NbTaHfC3 (P-3m1, no. 164) / r2SCAN / resistivity from phonons at 300 K (in the basal plane): 28.05 μΩ cm / resistivity from phonons at 300 K (along c): 29.62 μΩ cm / electron-phonon coupling constant λ: 0.727 / electrons' mean free path at 300 K: 4.292 nm
ordered Hf0.5Ti0.5Ru (P4/mmm, no. 123) / r2SCAN / resistivity from phonons at 300 K (in the basal plane): 6.031 μΩ cm / resistivity from phonons at 300 K (along c): 5.887 μΩ cm / electron-phonon coupling constant λ: 0.130 / electrons' mean free path at 300 K: 38.09 nm